First-principles data

Formula; Space group; Method; Volume [Å³ per atom]
cubic Cs4HfTe4; #215; r2SCAN+rVV10; 49.0